According to r²SCAN, Ti3SnC (space group Pm-3m) has a lowest ω$_{opt}$(Γ) (< 0 if imaginary) of 168.5 1/cm, a mean linear expansion coefficient α at 300 K of 8.386 ×10⁻⁶ K⁻¹, a Grüneisen γ(300 K) of 1.650, a heat capacity at constant pressure (300 K) of 111.80 J/(mol K) and an entropy at 298.15 K of 140.20 J/(mol K).

At the PET-OMAD-S (machine-learned potential) level, cubic Ir1 Sc1 Sn1 (space group F$\bar{4}$3m) shows a lowest ω$_{opt}$(Γ) (< 0 if imaginary) of 139.6 1/cm, a mean linear expansion coefficient α at 300 K of 8.383 ×10⁻⁶ K⁻¹, a Grüneisen γ(300 K) of 1.594, a heat capacity at constant pressure (300 K) of 72.75 J/(mol K) and an entropy at 298.15 K of 115.11 J/(mol K).

According to PBEsol, half-Heusler LaPdBi has a lowest ω$_{opt}$(Γ) (< 0 if imaginary) of 108.5 1/cm, a mean linear expansion coefficient α at 300 K of 12.02 ×10⁻⁶ K⁻¹, a Grüneisen γ(300 K) of 1.914, a heat capacity at constant pressure (300 K) of 74.82 J/(mol K) and an entropy at 298.15 K of 134.70 J/(mol K).

At the PET-OMAD-S (machine-learned potential) level, orthorhombic Mo1 Nb2 Ta1 (space group Pmmm) shows a lowest ω$_{opt}$(Γ) (< 0 if imaginary) of 125.8 1/cm, a mean linear expansion coefficient α at 300 K of 7.713 ×10⁻⁶ K⁻¹, a Grüneisen γ(300 K) of 1.747, a heat capacity at constant pressure (300 K) of 96.60 J/(mol K) and an entropy at 298.15 K of 142.72 J/(mol K).

According to PET-OMAD-S (machine-learned potential), alpha-PbO2-type MgH$_2$ (initial structure: Pbcn) has a lowest ω$_{opt}$(Γ) (< 0 if imaginary) of 176.8 1/cm, a mean linear expansion coefficient α at 300 K of 7.875 ×10⁻⁶ K⁻¹, a Grüneisen γ(300 K) of 0.590, a heat capacity at constant pressure (300 K) of 35.64 J/(mol K) and an entropy at 298.15 K of 31.83 J/(mol K). As measured, MgH2 (P42/mnm) has a heat capacity of 35.4 J/(mol K) (single crystal, 298 K) and a standard entropy of 31.09 J/(mol K) (298.15 K).

According to PBEsol, tetragonal Ag1 Pd2 V1 (space group P4/mmm) has a lowest ω$_{opt}$(Γ) (< 0 if imaginary) of 100.3 1/cm, a mean linear expansion coefficient α at 300 K of 11.64 ×10⁻⁶ K⁻¹, a Grüneisen γ(300 K) of 2.249, a heat capacity at constant pressure (300 K) of 99.52 J/(mol K) and an entropy at 298.15 K of 139.76 J/(mol K).

According to PBEsol, cubic Ag1 Bi1 Sn1 (space group F$\bar{4}$3m) has a lowest ω$_{opt}$(Γ) (< 0 if imaginary) of 71.28 1/cm, a mean linear expansion coefficient α at 300 K of 17.00 ×10⁻⁶ K⁻¹, a Grüneisen γ(300 K) of 2.127, a heat capacity at constant pressure (300 K) of 77.01 J/(mol K) and an entropy at 298.15 K of 152.43 J/(mol K).

According to PBEsol, tetragonal Cd5 S1 Te4 (space group I$\bar{4}$m2) has a lowest ω$_{opt}$(Γ) (< 0 if imaginary) of 29.43 1/cm, a mean linear expansion coefficient α at 300 K of 3.562 ×10⁻⁶ K⁻¹, a Grüneisen γ(300 K) of 0.381, a heat capacity at constant pressure (300 K) of 242.0 J/(mol K) and an entropy at 298.15 K of 463.1 J/(mol K).

According to PBEsol, GaP (space group P42/mnm) has a lowest ω$_{opt}$(Γ) (< 0 if imaginary) of 18.47 1/cm, a mean linear expansion coefficient α at 300 K of 4.482 ×10⁻⁶ K⁻¹, a Grüneisen γ(300 K) of 0.602, a heat capacity at constant pressure (300 K) of 43.98 J/(mol K) and an entropy at 298.15 K of 54.02 J/(mol K). In the lab, GaP (F-43m) shows a Grüneisen parameter of 0.76 (high-temperature value, thermal expansion) and a standard entropy of 12.4 cal/(mol K) (298 K). In the lab, GaP (cubic, F-43m) shows a linear thermal expansion coefficient of 4.65 10⁻⁶/K and a heat capacity of 43.8 J/(mol K).

According to r²SCAN, orthorhombic Ge1 O4 Si1 (space group Cmmm) has a lowest ω$_{opt}$(Γ) (< 0 if imaginary) of 196.1 1/cm, a mean linear expansion coefficient α at 300 K of 4.255 ×10⁻⁶ K⁻¹, a Grüneisen γ(300 K) of 1.188, a heat capacity at constant pressure (300 K) of 92.34 J/(mol K) and an entropy at 298.15 K of 63.72 J/(mol K).

According to r²SCAN, cubic Bi2 Pd1 (space group Fm$\bar{3}$m) has a lowest ω$_{opt}$(Γ) (< 0 if imaginary) of 87.19 1/cm, a mean linear expansion coefficient α at 300 K of 14.33 ×10⁻⁶ K⁻¹, a Grüneisen γ(300 K) of 2.255, a heat capacity at constant pressure (300 K) of 76.68 J/(mol K) and an entropy at 298.15 K of 148.65 J/(mol K).

According to PBEsol, C15 TaCr$_2$ has a lowest ω$_{opt}$(Γ) (< 0 if imaginary) of 153.7 1/cm, a mean linear expansion coefficient α at 300 K of 5.479 ×10⁻⁶ K⁻¹, a Grüneisen γ(300 K) of 1.490, a heat capacity at constant pressure (300 K) of 70.92 J/(mol K) and an entropy at 298.15 K of 86.25 J/(mol K). Experimentally, it has a standard entropy of 88.1 J/(mol K) (cubic, 298 K). Experimentally, TaCr2 (phase not stated) has a heat capacity of 17.34 cal/(mol K) (298 K).

According to PBEsol, CaCuAs (space group P63/mmc) has a lowest ω$_{opt}$(Γ) (< 0 if imaginary) of 81.31 1/cm, a mean linear expansion coefficient α at 300 K of 13.70 ×10⁻⁶ K⁻¹, a Grüneisen γ(300 K) of 1.322, a heat capacity at constant pressure (300 K) of 72.39 J/(mol K) and an entropy at 298.15 K of 103.56 J/(mol K).

According to r²SCAN, In3PAsSb (space group P3m1) has a lowest ω$_{opt}$(Γ) (< 0 if imaginary) of 35.14 1/cm, a mean linear expansion coefficient α at 300 K of 5.352 ×10⁻⁶ K⁻¹, an α$_{⊥c}$(300 K) of 5.547 ×10⁻⁶ K⁻¹, a linear thermal expansion coefficient parallel to the c axis at 300 K of 4.963 ×10⁻⁶ K⁻¹, a Grüneisen γ(300 K) of 0.656 and a heat capacity at constant pressure (300 K) of 142.02 J/(mol K).

According to PBEsol, orthorhombic Ge1 Hf1 O4 (space group Cmmm) has a lowest ω$_{opt}$(Γ) (< 0 if imaginary) of 132.0 1/cm, a mean electronic dielectric constant ε$_∞$ of 4.686, a mean linear expansion coefficient α at 300 K of 3.471 ×10⁻⁶ K⁻¹, a Grüneisen γ(300 K) of 0.829, a heat capacity at constant pressure (300 K) of 112.56 J/(mol K) and an entropy at 298.15 K of 108.96 J/(mol K).

According to r²SCAN, orthorhombic As1 Bi1 Ca2 Mg1 (space group Cmc2$_1$) has a lowest ω$_{opt}$(Γ) (< 0 if imaginary) of 53.92 1/cm, a mean linear expansion coefficient α at 300 K of 16.51 ×10⁻⁶ K⁻¹, a Grüneisen γ(300 K) of 1.417, a heat capacity at constant pressure (300 K) of 121.05 J/(mol K) and an entropy at 298.15 K of 186.35 J/(mol K).